Calculated properties

Within DFT-r2SCAN, AlCo<sub>3</sub>Zr<sub>2</sub> [R-3m, no. 166] is found to have a mean density of states in a window of roughly ±0.2 eV centred on E<sub>F</sub> of 0.818 states/eV per atom.